r2SCAN with spin–orbit coupling gives BaLaCuSe2S [Cmcm] a σaa/τ at zero doping and T = 900 K of 0.0021 ×10¹⁸ per Ω m s, a ratio of b-axis electrical conductivity to relaxation time at 900 K without doping of 0.0013 ×10¹⁸ per Ω m s and an undoped electrical conductivity over relaxation time along the c axis at 900 K of 0.00079 ×10¹⁸ per Ω m s.